Calculated properties

DFT-r2SCAN gives the orthorhombic Mo3Ge2Si4(001) surface (No. 71) a surface energy of 2.1 J m-2.